Compound  Space group  Method  Result
NaCu4S3  P4/mmm  PBEsol  volume of the conventional unit cell 126.1 Å³; number of atoms in the cell 8
Be2CaAs2  I4/mmm, no. 139  r²SCAN+rVV10  cell volume V 171.8 Å³; number of formula units Z 2; volume per atom 17.18 Å³
ReNb7B8O32  I-42m, no. 121  r²SCANh  unit cell volume (96 atoms) 844.8 Å³
cubic SrGeO3  -  r2SCAN  unit-cell volume 55.00 Å³; number of formula units Z 1
NbNa2Br4I2  I4/mmm, no. 139  PET-OMat-S (machine-learned potential)  unit-cell volume (Z = 2) 632.3 Å³; volume per atom 35.13 Å³
AlGa2InAs4  Amm2, no. 38  PBEsol  volume of the unit cell 384.5 Å³; number of atoms in the cell 16; volume per atom 24.03 Å³
Zr7HfC4As  R3m, no. 160  MS-PBEl  volume of the unit cell (hexagonal axes) 689.5 Å³; number of atoms in the cell 39; volume per atom 17.68 Å³
Sn6RhSc2  Cmmm, no. 65  r2SCAN  cell volume (18 atoms) 412.6 Å³
Pt2Ru3Sc6  Immm, no. 71  r2SCAN  conventional cell volume (22 atoms) 394.8 Å³; volume per atom 17.95 Å³
Hg2MgSe3  Cm, no. 8  PET-OMat-S (machine-learned potential)  conventional cell volume 353.2 Å³; number of atoms in the cell 12; volume per atom 29.43 Å³
TaSr3O5  Cm, no. 8  r2SCAN  unit cell volume 569.2 Å³; number of atoms in the cell 36
Al3Co2  P-3m1, no. 164  HSE06  volume of the unit cell 65.80 Å³; number of atoms in the cell 5
GaBa4Te5  C2/m, no. 12  r2SCAN  volume of the unit cell 1706 Å³; number of atoms in the cell 40
Mg3P2  P-3m1, no. 164  PBEsol  unit cell volume 96.13 Å³; number of atoms in the cell 5
Al4SbBi3  P-43m  AM05  cell volume V 255.2 Å³; number of atoms in the cell 8; volume per atom 31.90 Å³
Zn3Pd2Sc3Si  P-62m, no. 189  TM  unit cell volume 150.2 Å³; number of formula units Z 1
Ni2PdPtFe2  P4/mmm, no. 123  MACE-MPA-0 (machine-learned potential)  volume of the conventional unit cell 78.43 Å³; number of atoms in the cell 6
BiYO3  R3c, no. 161  SCAN+rVV10  volume of the conventional unit cell (hexagonal axes, 30 atoms) 463.8 Å³; volume per atom 15.46 Å³
SnScGe2  Cmcm, no. 63  PET-MAD-S 1.6 (machine-learned potential)  cell volume V (Z = 4) 331.7 Å³; volume per atom 20.73 Å³
Sr27Se20S6  Immm, no. 71  r²SCANh  cell volume (106 atoms) 3240 Å³; volume per atom 30.57 Å³
ZrSiC2  P6_3mc, no. 186  PBEsol  unit cell volume (Z = 2) 104.9 Å³; volume per atom 13.11 Å³
Zn2SnSiAsP3  P1  PBEsol  cell volume 168.5 Å³; number of atoms in the cell 8
ThCr2Si2-type Ir2TbSi2  -  r2SCAN  volume of the unit cell 164.1 Å³; number of formula units Z 2
Zr6AlO  R-3  r2SCAN  unit cell volume (hexagonal axes) 475.8 Å³; number of atoms in the cell 24